Ru(0001)/K2PdCl4(001) interface; r2SCAN+rVV10; shortest distance across 3.14 Å; interface dipole 1.15 eV
tetragonal CoBaGe in P4/nmm, tetragonal; DFT (PBEsol); volume 25.8 Å³ per atom
monoclinic Be8MgP6 in P21/m, monoclinic; DFT (r2SCAN); density 2.29 g/cm³; energy above competing phases 10 meV/atom; cohesive energy 3.90 eV/atom
BaAg2SiTeS3 in P1; r2SCAN+rVV10 shifted to the HSE06 gap; refractive index at long wavelengths 2.52; electronic permittivity 6.35; refractive index at 589 nm 2.71; birefringence at long wavelengths 0.166; birefringence at 589 nm 0.227; onset of direct absorption at 1 per μm 2.72 eV
NaMg2Zr2N in P-3m1; DFT (r2SCAN); bulk modulus 53 GPa
Ti2Ir3Ga in C2/m; DFT (PBEsol); density 14.32 g/cm³; energy above competing phases 12 meV/atom; states at Fermi level 0.26 per eV per atom
orthorhombic BiSr3As in Pmmn, orthorhombic, holes in the valence band; r2SCAN + SOC (remark: The undoped crystal's own electrons and holes change the coefficient by 10 μV/K or more up to 10¹⁹ per cm³ at 900 K, and the second set's often at heavier doping and lower temperature too. Those values hang on the gap, and on giving electrons and holes the same relaxation time. r2SCAN usually makes a gap too narrow. HSE06 gives these bands a gap of 0.89 eV); highest power factor over relaxation time (with a coefficient of at least 100 microvolt per K, 600 K) 8.5 ×10¹⁰ W/(m K² s)
Ag4TeSe2 in C2/m; DFT (r2SCAN); energy of formation -0.05 eV per atom
monoclinic GaPt2Pd8 in C2/m, monoclinic; DFT (r2SCAN); electrons per atom (filled shells, Pd 4d) 9.3; band centre from the Fermi level (filled shells, Pd 4d) -2.67 eV; electrons per atom (filled shells, Pt 5d) 9.0; band centre from the Fermi level (filled shells, Pt 5d) -2.96 eV; electrons per atom (filled shells, Ga 4s) 1.1; band centre from the Fermi level (filled shells, Ga 4s) -7.03 eV
InSb2Se4Br in C2/m; r2SCAN+D4; energy of formation -0.51 eV per atom
monoclinic FeY2Li2S5 in C2/m, monoclinic; DFT (r2SCAN); density 3.52 g/cm³; energy above competing phases 58 meV/atom; cohesive energy 4.83 eV/atom
monoclinic Nb2SrO6 in P21/c, monoclinic, electron carriers; r2SCAN + SOC; Seebeck coefficient at 600 K (doping 1e+18 per cm³) -725 μV/K; Seebeck coefficient at 600 K (doping 1e+19 per cm³) -526 μV/K; Seebeck coefficient at 600 K (doping 1e+20 per cm³) -329 μV/K; Seebeck coefficient at 600 K (doping 1e+21 per cm³) -144 μV/K
AlSb(110)/TlBr(110) interface; r2SCAN+rVV10; work of separation 0.40 J/m²; shortest distance across 2.45 Å; interface dipole 0.75 eV
trigonal Al5Ag in P3m1, trigonal, Ge substituting for Al (GeAl) (site 6 of 10), substitution level 1/40; LAK (remark: doubtful: it includes the strain energy of another functional's geometry); substitution energy 0.80 eV
Au2ZnGa in P4/mmm; DFT (r2SCAN); reflectance (450 nm) 73 %; reflectance (550 nm) 76 %; reflectance (633 nm) 78 %; reflectance (650 nm) 78 %
tetragonal AgCaAsS4 in I-4, tetragonal, I-4 ordered phase, 100% dissimilar pairs; DFT (PBEsol); volume 26.5 Å³ per atom
Mg2Cd2TeSe3 in C2; r2SCAN+rVV10; percent change of axes for 1 percent of volume (a) 0.33; percent change of axes for 1 percent of volume (b) 0.33; percent change of axes for 1 percent of volume (c) 0.34
MgV2O4 in I41/a; r2SCAN+U; compliances at 0 K (S11 + S12) 4.70 1/TPa; compliances at 0 K (S13) -2.72 1/TPa; compliances at 0 K (S33) 7.29 1/TPa
hexagonal BeLiKF4 in P63, hexagonal; DFT (r2SCAN); bulk over shear modulus 2.07; longitudinal sound speed 5.19 km/s; transverse sound speed 2.82 km/s; mean sound speed 3.14 km/s; Debye temperature 394 K; minimum lattice thermal conductivity 1.1 W/(m K)
trigonal WIn2N2 in P-3m1, trigonal; DFT (r2SCAN); energy of formation -0.12 eV per atom
trigonal Ag2CaTe2 in P-3m1, trigonal, holes in the valence band; r2SCAN + SOC; Seebeck coefficient at 300 K (doping 1e+18 per cm³) 364 μV/K; Seebeck coefficient at 300 K (doping 1e+19 per cm³) 190 μV/K; Seebeck coefficient at 300 K (doping 1e+20 per cm³) 112 μV/K; Seebeck coefficient at 300 K (doping 1e+21 per cm³) 31 μV/K
cubic PtNi4Nb in F-43m, cubic; DFT (r2SCAN); elastic constant (C11) 399 GPa; elastic constant (C12) 174 GPa; elastic constant (C44) 129 GPa
tetragonal SnAl2Te in I-42d, tetragonal; DFT (r2SCAN); volume 30.3 Å³ per atom
monoclinic ZnNi3Fe in C2/m, monoclinic; DFT (r2SCAN); resistivity times mean free path along worst axis 12.4 ×10⁻¹⁶ Ω m²; spin polarisation of current 75 %
tetragonal Ga2AuSc2 in P4/mbm, tetragonal; DFT (r2SCAN); bulk modulus 103 GPa
GdPdBi in F-43m; r2SCAN with the gap of HSE06, with independent particles; film's extinction coefficient k at 365 nm 2.09; film's refractive index n at 365 nm 3.08
triclinic CuGd3O6 in P-1, triclinic; DFT (r2SCAN); theoretical least direct gap 1.25 eV
GeSi2O6 in C2/c, Al on Si's site; r2SCAN with HSE06 band edges (remark: further charges may be stable); transition level above valence band (0/-1) 2.43 eV; transition level below conduction band (0/-1) 4.20 eV
tetragonal In6Y11Si4 in I4/mmm, tetragonal; DFT (r2SCAN); nearest neighbours (Y–Si) 2.82 Å; nearest neighbours (In–In) 2.94 Å; nearest neighbours (Y–In) 3.08 Å
rhombohedral ZnTe in R-3m, rhombohedral; hybrid DFT (HSE06); theoretical band gap 1.75 eV [expt.: ZnTe (sphalerite, F-43m): band gap 2.2 eV]
tetragonal In2ZnLaAl in I4mm, tetragonal; DFT (r2SCAN); density of states within about 0.2 eV of the Fermi level 0.260 states/eV per atom; Drude plasma energy (mean over directions) 3.518 eV; Drude plasma energy (in the basal plane) 3.992 eV; Drude plasma energy (along c) 2.293 eV; resistivity times mean free path, ρλ (mean over directions) 30.76 10⁻¹⁶ Ω m²; resistivity times mean free path, ρλ (in the basal plane) 24.71 10⁻¹⁶ Ω m²
hexagonal Sn3Mg6Ba2 in P-62m, hexagonal, (10-10) face, 22.7 Å thick; hybrid DFT (HSE06) (remark: doubtful: it includes the strain energy of another functional's geometry); surface energy 0.55 J/m²